Calculated properties

compound & symmetry & theory & result \\
\hline
Ce2Cu2AlGa5 & Amm2 & DFT (PBEsol) & unit cell volume (20 atoms) 358.5 Å³; volume per atom 17.92 Å³ \\
Au2S & Pn-3m & HSEsol & unit cell volume (Z = 2) 144.4 Å³; volume per atom 24.06 Å³ \\
HgGa4P4Te & R3m & GAM & unit cell volume (hexagonal axes) 710.7 Å³; number of atoms in the cell 30; volume per atom 23.69 Å³ \\
LaPt & Cmcm & DFT (PBEsol) & unit cell volume 194.7 Å³; number of formula units Z 4 \\
monoclinic Al$_{2}$GaInP$_{3}$Sb & Cm, monoclinic & r2SCAN+D3(BJ)-ATM & unit cell volume 374.0 Å³; number of formula units Z 2 \\
SnO$_{2}$ (tin dioxide) & I$\bar{4}$, tetragonal & DFT (PBE) & unit cell volume 583.3 Å³; number of atoms in the cell 24; volume per atom 24.30 Å³ \\
La5Zn2O2 & Ima2 & r2SCAN+rVV10 & unit cell volume (36 atoms) 935.3 Å³ \\
HfZrSe4 & P21/m & DFT (PBE) & unit cell volume 282.4 Å³; number of formula units Z 2 \\
ordered Ca$_{0.2}$Sr$_{0.8}$O & C2/m, monoclinic & rigid-ion Morse (force field) & unit cell volume (20 atoms) 325.6 Å³; volume per atom 16.28 Å³ \\
FeTeSe & Pmn2$_{1}$, orthorhombic & PET-OMAD-S (machine-learned potential) & unit cell volume (Z = 2) 109.4 Å³ \\
YAuSSe & Cmm2, orthorhombic & MACE-MPA-0 (machine-learned potential) & unit cell volume (Z = 4) 368.9 Å³ \\
W$_{5}$Ta$_{4}$ & C2/m, monoclinic & HSE06 hybrid DFT & unit cell volume (Z = 2) 299.9 Å³; volume per atom 16.66 Å³ \\